compound & space group & system & functional & RPA energy of CO bound to a single surface atom minus that at its lowest-energy other site [eV] \\
\hline
ThRuSi3(112) surface & I4mm, tetragonal & sites: 2 & the study of adsorption in the RPA (on RPBE's orbitals and structures) & 0.03 \\